DFT results

| Crystal | Symmetry | Method | Remark | Total spin moment [μB per formula unit] |
|---|---|---|---|---|
| CsAgSnTe3 | C2/c | r2SCAN+rVV10 | - | 0.00 |
| orthorhombic Cr2V | Cmcm, #63 | r2SCAN meta-GGA | - | 0.00 |
| trigonal FeBi2O6 | P321, #150 | r2SCAN+U | the magnetic order is undecided | 0.00 |
| spessartine (Al2Mn3Si3O12) | - | r2SCAN+U | the magnetic order is undecided | 0.00 |
| MnAgF6 | R-3 | OFR2 | another spin order may be lower | 2.0 |
| FeCo2Ni | I-4 | r2SCAN meta-GGA | - | 7.19 |
| Fe6SiB2 | Immm | r2SCAN meta-GGA | - | 13.57 |
| TmIrSn | P-62m | r2SCAN meta-GGA | 4f moments left out | 0.00 |
| L12 MnPd3 | Pm-3m | DFT (PBEsol) | other calculations of this phase find no net moment | 4.41 |
| hexagonal Hg2Mg | P6_3/mmc, #194 | r2SCAN+rVV10 | - | 0.00 |
| orthorhombic TiCrO5 | Pnma, #62 | r2SCAN meta-GGA | - | 0.00 |
| α-quartz SiO2 | P3_221, #154 | r2SCAN+rVV10 | - | 0.00 |
| orthorhombic CuNaSe2 | Pnnm, #58 | r2SCAN meta-GGA | - | 0.00 |
| ZrFe4Si2 | P42/mnm | r2SCAN+rVV10 | other calculations of this phase find no net moment | 9.00 |
| tetragonal Ni2Tb5Sb | I4/mcm, #140 | r2SCAN+rVV10 | 4f moments left out | 0.00 |
| monoclinic RhSeSO8 | Cm, #8 | HSE06+D3(BJ) | another spin order may be lower | 1.00 |
| tetragonal Ni5Cu3Ru | I-4m2, #119 | r2SCAN meta-GGA | another spin order may be lower | 5.87 |
| SrCaAl4 | F-43m | r2SCAN meta-GGA | - | 0.00 |
| VCo3 | Pm-3m | r2SCAN meta-GGA | - | 1.8 |
| monoclinic GeTaO4 | Cc, #9 | r2SCAN meta-GGA | - | 0.00 |
| tetragonal Rh6BaP4 | I4/mmm, #139 | r2SCAN meta-GGA | - | 0.00 |
| orthorhombic TiLaO2N | Imma, #74 | r2SCAN meta-GGA | - | 0.00 |
| orthorhombic Nb4Si3 | Pnma, #62 | r2SCAN meta-GGA | - | 0.00 |
| rhombohedral Cu2Co5 | R-3m, #166 | r2SCAN+rVV10 | another spin order may be lower | 8.90 |